LiSrSb (space group P-6m2); GGA-PBEsol (remark: doubtful); mean high-frequency relative permittivity: 10.35; polarization-averaged long-wavelength refractive index: 3.217
orthorhombic ordered InAs0.75P0.25 (space group Pmm2); r2SCAN + SOC (remark: The undoped crystal's own electrons and holes change the coefficient by 10 μV/K or more up to 10¹⁸ per cm³ at 600 K and up to 10¹⁹ at 900 K, and the second set's often at heavier doping and lower temperature too. Those values, of which some even have their sign reversed, hang on the gap, and on giving electrons and holes the same relaxation time. r2SCAN usually makes a gap too narrow. HSE06 gives these bands a gap of 0.59 eV); intrinsic electrical conductivity in the a direction divided by the relaxation time at 600 K: 0.19 ×10¹⁸ per Ω m s; intrinsic electrical conductivity in the a direction divided by the relaxation time at 900 K: 0.73 ×10¹⁸ per Ω m s
LiAg5Sb2O8 (space group P-4); MACE-MPA-0 (machine-learned potential); volume: 15.6 A^3/atom
rhombohedral ZnAl10O16 (space group R3m), substitutional In impurity at the Zn site (In_Zn); r2SCAN with HSE06 band edges; unpaired-spin count for q = +1: 0.00; unpaired-spin count for q = 0: 1; unpaired-spin count for q = -1: 0.00
monoclinic Pb3(SeO3)2I2 (space group C2/c); r²SCAN; slope of Eg versus pressure: -125 meV/GPa; calculated bandgap volume deformation potential αV: 2.24 eV; calculated volume deformation potential of the minimum direct band gap: 1.91 eV; bulk modulus (K): 17.9 GPa
orthorhombic Sr2InAlTe5 (space group Cmc21); r2SCAN+rVV10; mean net atomic charge of Sr from Bader analysis: 1.49 e; mean net atomic charge of In from Bader analysis: 0.91 e; mean net atomic charge of Al from Bader analysis: 1.99 e; mean net atomic charge of Te from Bader analysis: -1.18 e
orthorhombic FeP2 (101)/orthorhombic CoAsS (010) interface; r2SCAN+rVV10; work of separation: 2.78 J/m2; minimum atom–atom distance between film and substrate: 2.18 Å; interface dipole potential: -0.18 eV
monoclinic Ba2Nb2O7 (space group C2/m); r²SCAN; mean on-site force constant Φii of Ba: 101 N/m; mean on-site force constant Φii of Nb: 735 N/m; mean on-site force constant Φii of O: 211 N/m
rhombohedral CaLaTeSe (space group R3m); r2SCAN+rVV10; Ca 3d partial density of states at the Fermi level per eV per Ca atom: 0.28; La 5d partial density of states at the Fermi level per eV per La atom: 1.15; La 4f partial density of states at the Fermi level per eV per La atom: 0.17; Te 5s partial density of states at the Fermi level per eV per Te atom: 0.003; Te 5p partial density of states at the Fermi level per eV per Te atom: 0.074; Se 4p partial density of states at the Fermi level per eV per Se atom: 0.066
orthorhombic Nb3MoRu2 (space group Cmmm); r²SCAN; L* value: 84; CIE 1976 a* coordinate: -2; CIE 1976 b* coordinate: 2; metric chroma C*ab: 3
BaCd2AsP (space group P3m1); r2SCAN+rVV10 shifted to the HSE06 gap; calculated onset energy in excess of the band gap Eg: 0.12 eV; direct absorption onset at α = 10 μm⁻¹: 2.18 eV; absorption coefficient at 589 nm from direct transitions: 8.9 per μm; theoretical maximum power conversion efficiency of a 0.5 μm thick solar cell from direct absorption: 30.2 %
tetragonal Fe2PtCu (space group P4/mmm); r²SCAN; optical absorption per unit volume of a small spherical particle in water between 400 and 700 nm: 16 μm²/μm³; optical absorption per unit volume of a small spherical particle in water between 700 and 1350 nm: 3.8 μm²/μm³
Sr2Fe3O5 (space group Cmmm), spins ferromagnetic; GGA-PBEsol; volume: 12.9 A^3/atom
WN2 (space group Fd-3m), +3.6% biaxial strain in the (001) plane; HSE; calculated Eg (direct): 1.129 eV
orthorhombic CaRh2O4 (space group Pnma); r²SCAN; Fröhlich α (electrons): 0.833; polaronic binding energy of a conduction electron: 46 meV; polaron mass for electrons: 1.2 mₑ; hole Fröhlich parameter αh: 2.41; effective longitudinal optical phonon frequency: 54 meV
rhombohedral Cd3Zn4S7 (space group R3m); r²SCAN; electron band mass: 0.18 mₑ
orthorhombic Li4CrO4 (space group Cmcm); r2SCAN+U shifted to the HSE06 gap; direct absorption onset at α = 1 μm⁻¹: 3.60 eV; calculated onset energy in excess of the band gap Eg: 0.27 eV; direct absorption onset at α = 10 μm⁻¹: 3.69 eV; absorption coefficient at 589 nm from direct transitions: 0.00 per μm; theoretical maximum power conversion efficiency of a 0.5 μm thick solar cell from direct absorption: 0.8 %
inverse perovskite Sr3SnO; HSE; threshold energy for strong absorption (10 per micrometer): 1.369 eV; reflectance at 589 nm: 32.57 %; index of refraction at 589 nm: 3.211; Im(ñ) at 589 nm: 1.146; index of refraction at 193 nm: 0.960; Im(ñ) at 193 nm: 1.237
monoclinic Tl2Np2ZrSe6 (space group C2/m); r2SCAN+rVV10; average QTAIM atomic volume of Tl: 31.7 Å^3; average QTAIM atomic volume of Np: 21.9 Å^3; average QTAIM atomic volume of Zr: 13.9 Å^3; average QTAIM atomic volume of Se: 34.6 Å^3
Al2CTe (space group I-42d); HSE06 + SOC; Seebeck coefficient at zero doping and 900 K with 1/τ(E) ∝ DOS(E): -719 uV/K
rhombohedral ScSiO (space group R-3m); PBE0-1/3; threshold energy for strong absorption (10 per micrometer): 2.932 eV; reflectance at 589 nm: 28.08 %; index of refraction at 589 nm: 3.254; Im(ñ) at 589 nm: 0.000; index of refraction at 193 nm: 2.101; Im(ñ) at 193 nm: 2.366
tetragonal LaNiPdGa2 (space group P4/nmm); r²SCAN; plasma energy: 4.04 eV; RMS Fermi velocity: 3.61 ×10⁵ m/s; ρλ: 12.0 ×10⁻¹⁶ Ω m²; ωp,min: 2.76 eV; maximum plasma energy ħω_p: 4.54 eV; ρ × λ (best axis): 9.32 ×10⁻¹⁶ Ω m²
MgCd4S5 (space group I-4), Cd vacancy, in the growth that favours it most; r2SCAN+rVV10 with HSE06 band edges (remark: further charges may be stable); formation energy E_f of the defect with charge +4 for a Fermi level at the top of the valence band: 1.53 eV; formation energy E_f of the defect with charge +3 for a Fermi level at the top of the valence band: 1.58 eV; formation energy E_f of the defect with charge +2 for a Fermi level at the top of the valence band: 1.35 eV; formation energy E_f of the defect with charge 0 for a Fermi level at the top of the valence band: 2.78 eV; formation energy E_f of the defect with charge -1 for a Fermi level at the top of the valence band: 3.63 eV; formation energy E_f of the defect with charge -2 for a Fermi level at the top of the valence band: 5.06 eV
Li8Mn3Si4O15 (space group Cm); r2SCAN+U; E_f: -2.61 eV/atom
ScMo2O7F (space group P2/c), electrons; HSE06 + SOC; S (300 K, doping 1e+18 cm⁻³): -601 uV/K; S (300 K, doping 1e+19 cm⁻³): -403 uV/K; S (300 K, doping 1e+20 cm⁻³): -206 uV/K; S (300 K, doping 1e+21 cm⁻³): -38 uV/K
rhombohedral Pd2Cu2Al3 (space group R-3m); r²SCAN; density of states at the Fermi level: 0.24 per eV per atom
monoclinic Sc2V4O9 (space group P2/c); r2SCAN+U; total magnetic moment per atom: 0.00 μB per atom
tetragonal LaPd2SnSb (space group P4/nmm); r²SCAN; NN Pd–Sb separation: 2.61 Å; NN Pd–Sn separation: 2.69 Å; NN La–Sb separation: 3.43 Å
amorphous P14Se47Te39; r2SCAN with HSE06's shift (remark: a learned potential made the glass; this method failed a lab check: Tauc gap, between like materials); calculated Tauc gap: 0.906 eV
monoclinic ordered Ta0.5Nb0.5Pt (space group C2/m), (001) biaxial strain, ε = +1.6%; PET-MAD-S 1.6 (machine-learned potential); strain energy Es: 11.20 meV atom⁻¹; half-trace of the in-plane stress tensor (compression negative): 6.598 GPa
tetragonal Pd2PtBi (space group P4/mmm); r²SCAN; E_f: -0.14 eV/atom
orthorhombic La3ZnN (space group Pnma); r2SCAN+rVV10; single-crystal elastic constant C11: 107 GPa; single-crystal elastic constant C12: 40.3 GPa; single-crystal elastic constant C13: 54.4 GPa; single-crystal elastic constant C22: 102 GPa; single-crystal elastic constant C23: 48.6 GPa; single-crystal elastic constant C33: 101 GPa